DFT results

AgCr3O8 in C2/m, No. 12 by AM05 => unit cell volume (Z = 2) 321.3 Å³
CsTlI2F4 in R-3m by DFT-r2SCAN => volume of the unit cell (hexagonal axes) 599.3 Å³, number of formula units Z 3, volume per atom 24.97 Å³
Mo2WN in P21/m, No. 11 by DFT-r2SCAN => conventional cell volume (Z = 6) 310.6 Å³
In2NSb in P-4m2, No. 115 by DFT-PBE => unit cell volume 99.13 Å³, number of atoms in the cell 4
Cr2CoO4 in Fd-3m, No. 227 by MACE-MPA-0 (machine-learned potential) => volume of the unit cell (56 atoms) 600.7 Å³, volume per atom 10.73 Å³
MnAu4Se4 in I-42m, No. 121 by MACE-MPA-0 (machine-learned potential) => unit cell volume (Z = 2) 443.1 Å³
Pd7Ta in Fm-3m, No. 225 by DFT-r2SCAN => unit cell volume (Z = 4) 484.1 Å³
SiSSe in Cmmm, No. 65 by DFT (LDA) => volume of the conventional unit cell (Z = 4) 278.2 Å³, volume per atom 23.18 Å³
Lu2C3N6 in C2/m, No. 12 by PET-OMAD-S (machine-learned potential) => unit-cell volume (22 atoms) 259.0 Å³
ZnHg5S2Te4 in Cm, No. 8 by PET-OMat-S (machine-learned potential) => volume of the unit cell (24 atoms) 769.5 Å³, volume per atom 32.06 Å³
FeB-type PtY in Pnma, No. 62 by vdW-DF-cx => cell volume (Z = 4) 172.0 Å³
Pd3Ag6Sn2Bi in P3m1 by DFT-PBEsol => unit-cell volume 215.6 Å³, number of atoms in the cell 12, volume per atom 17.96 Å³
Ba2SnTiO6 in P4mm by DFT-PBE => cell volume V (Z = 1) 140.9 Å³
Sc2SiTe in R-3m, No. 166 by DFT-r2SCAN => volume of the conventional unit cell (hexagonal axes, Z = 3) 277.9 Å³
V2Cd2O7 in C2/m, No. 12 by DFT-HSE06 => unit-cell volume 311.7 Å³, number of formula units Z 2
TaHfSi in P-62m, No. 189 by DFT-PBEsol => unit cell volume (9 atoms) 154.8 Å³
Al4BAs5 in I-4m2, No. 119 by PET-OMAD-S (machine-learned potential) => volume of the unit cell 418.2 Å³, number of formula units Z 2
CuMnGaSe3 in P1 by DFT-PBEsol => cell volume V (6 atoms) 134.1 Å³
V2Co in Fm-3m, No. 225 by DFT-r2SCAN => unit-cell volume 168.8 Å³, number of atoms in the cell 12, volume per atom 14.07 Å³
cubic perovskite BiKO3 in Pm-3m, No. 221 by DFT-PBEsol => conventional cell volume 74.71 Å³, number of atoms in the cell 5
Ba2PbTe3 in P-3m1 by PET-MAD-S 1.6 (machine-learned potential) => volume of the unit cell (Z = 1) 243.2 Å³
PtCo3Si4 in R3, No. 146 by GFN1-xTB (tight binding) => unit-cell volume (hexagonal axes, Z = 3) 301.8 Å³, volume per atom 12.57 Å³
Sn3HfO8 in C2/m, No. 12 by PET-OMat-S (machine-learned potential) => cell volume (24 atoms) 303.7 Å³
UY2Tl2S6 in C2/m, No. 12 by r2SCAN+rVV10 => unit-cell volume 618.2 Å³, number of atoms in the cell 22, volume per atom 28.10 Å³